crystal	space group	method	result
vacancy-ordered double perovskite Cs2GeCl6	Fm-3m	HSE06	unit cell volume (36 atoms) 1153 Å³
orthorhombic Sc2Se	Pnma, #62	r2SCAN	unit cell volume 245.6 Å³; number of atoms in the cell 12; volume per atom 20.47 Å³
cubic K2NaIrF6	Fm-3m, #225	HSE06	volume of the conventional unit cell 606.9 Å³; number of formula units Z 4; volume per atom 15.17 Å³
tetragonal Cs4Pd	I4/mmm, #139	r2SCAN+rVV10	volume of the conventional unit cell 814.0 Å³; number of atoms in the cell 10
tetragonal MgScTe2I	I-4m2, #119	PBE	cell volume V 355.4 Å³; number of atoms in the cell 10
cubic Ca3NF3	Pm-3m, #221	r2SCAN	volume of the conventional unit cell (Z = 1) 109.3 Å³
CdHgTe2	Cm	r2SCAN	unit-cell volume 850.8 Å³; number of atoms in the cell 24
tetragonal FeCo3	P4/mmm, #123	PBEsol	unit cell volume 42.36 Å³; number of formula units Z 1